{"compound": "cubic Ni₂O₇Y₂", "space_group": "Fd3̄m", "method": "r2SCAN", "computed energy band gap [eV]": 0.81}